When Ge4SSe2Te in R3m, #160 is calculated with PET-MAD-S 1.6 (machine-learned potential), the lowest zone-center optical phonon frequency (negative if imaginary) is 43.97 cm-1.

When Co6GeB2 in Immm, #71 is calculated with r²SCAN, the volume per atom is 10 A^3/atom.

When CrC2 in P6/mmm, #191 (on the lattice of CrB2) is calculated with HISS (remark: doubtful), the lowest zone-center optical phonon frequency (negative if imaginary) is -610.5 cm-1.

We ran r2SCAN+rVV10 on orthorhombic Ga2Se3 in Imm2 and found that its √⟨u_a²⟩ of Ga at 298 K is 0.103 Å, its root-mean-square displacement of gallium atoms along b at 298 K is 0.105 Å, its u_rms,∥c(Ga, 298 K) is 0.106 Å, its √⟨u_a²⟩ of Se at 298 K is 0.113 Å, its root-mean-square displacement of selenium atoms along b at 298 K is 0.104 Å and its u_rms,∥c(Se, 298 K) is 0.099 Å.